Compound & Symmetry & Case & Theory & Remark & Result \\
\hline
IrSiS & P21 & - & r2SCAN meta-GGA & - & ε(0) 19.0 \\
SnPtSe4 & C2/m & conduction electrons & HSE06 + spin-orbit coupling & - & S (300 K, doping 1e+18 cm⁻³) -516 uV/K; S (300 K, doping 1e+19 cm⁻³) -324 uV/K; S (300 K, doping 1e+20 cm⁻³) -171 uV/K; S (300 K, doping 1e+21 cm⁻³) -76 uV/K \\
Au2Mg3Sc & Pmc21 & - & r2SCAN meta-GGA & - & electronic DOS at the Fermi energy 0.51 per eV per atom \\
cubic strontium selenide (100)/cubic ScPdSb(100) stack & - & - & r2SCAN+rVV10 with HSE06 band edges & - & band offset VBM(film) − VBM(substrate) -2.87 eV; band offset CBM(film) − CBM(substrate) -0.332 eV \\
NaMgBi & R-3m & - & r2SCAN meta-GGA & - & ΔEf -0.50 eV atom⁻¹ \\
Y3Pt3In2Sn & Amm2 & - & r2SCAN meta-GGA & - & DOS at the Fermi level (SOC included) 0.47 per eV per atom \\
orthorhombic copper antimony disulfide (001)/orthorhombic zinc monoantimonide (001) & - & - & r2SCAN+rVV10 & - & ideal work of separation 0.598 J m⁻²; shortest nearest-neighbor distance across the interface 2.48 Å; dipole-induced potential shift at the interface 0.322 eV \\
Ba3Nb2O7 & Cmmm & - & r2SCAN+rVV10 & - & ratio of absorption cross-section to particle volume for a small sphere suspended in water at wavelengths of 400 to 700 nm 7.9 μm²/μm³; ratio of absorption cross-section to particle volume for a small sphere suspended in water at wavelengths of 700 to 1350 nm 36 μm²/μm³ \\
Hg2Cd2MgS5 & R3m & - & GGA-PBEsol & - & CBM effective mass 0.07 mₑ \\
CoMoB & Pnma & - & r2SCAN meta-GGA & - & net magnetization 0.00 Bohr magnetons per atom \\
GaHgLiF6 & P-31c & - & r2SCAN+rVV10 & - & net magnetization 0.00 Bohr magnetons per atom \\
GaNiTa & P-62m & same cell size and shape as ZrNiGa & r2SCAN meta-GGA & - & electronic density of states near the Fermi level (within about 0.2 eV) 0.841 states/eV per atom \\
SnCdSi2O7 & C2 & - & HSE06 hybrid DFT & doubtful: it includes the strain energy of another functional's geometry & ΔEf -2.30 eV atom⁻¹ \\
rutile GeO2 & P42/mnm & F on O's site next to a vacancy of Ge & HSE06 hybrid DFT & F_O–v_Ge can rearrange into a lower defect; v_Ge(-4) may not be converged; v_Ge can rearrange into a lower defect & binding energy (isolated defects minus complex) for F_O[+] + V_Ge[4-] ⇌ (F_O-V_Ge)[3-] 2.70 eV \\
orthorhombic KSCN & - & - & r2SCAN meta-GGA & - & dimensionless Fröhlich hole–phonon coupling constant 6.71; effective LO phonon energy ħω_LO 24 meV \\
V2Sr2O7 & C2/m & F substitutional on O, 4i site at (0.37, 0, 0.71) & r2SCAN with HSE06 band edges & further charges may be stable & number of unpaired electrons (q = +1) 0.00; number of unpaired electrons (q = 0) 1 \\